First-principles data

Task: estimate the SevenNet-0 (machine-learned potential) result for the rubidium sodium rhodium fluoride RbNaRhF6 (P312, #149).
Answer: volume of the unit cell 171.0 Å³ and number of atoms in the cell 9

Task: estimate the r2SCAN result for the zirconium titanium arsenide ZrTiAs (P4/nmm, #129).
Answer: unit cell volume (Z = 2) 106.1 Å³

Q: What does LAK give for the aluminum indium gallium nitride AlIn2GaN4 (I-4, #82)?
A: The volume of the unit cell is 214.7 Å³ and the number of formula units Z is 2.

Task: estimate the r²SCANh result for Ga16Ca7SiSe16S16 (P2, #3).
Answer: conventional cell volume (56 atoms) 1336 Å³ and volume per atom 23.86 Å³

Task: estimate the r²SCAN+D4 result for Pt3Ag2B (Cmcm).
Answer: cell volume (Z = 4) 346.1 Å³

Task: estimate the r2SCAN result for the Ir-Co compound IrCo (Pm-3m, #221) (remark: not the ground state).
Answer: volume of the conventional unit cell 26.30 Å³ and number of atoms in the cell 2

Task: estimate the rVV10 result for Bi2Se2IBr (Pm, #6).
Answer: unit cell volume 205.8 Å³ and number of formula units Z 1

Q: What does PET-MAD-S 1.6 (machine-learned potential) give for Mg3Se2Te (P3m1, #156)?
A: The unit cell volume (Z = 2) is 344.1 Å³.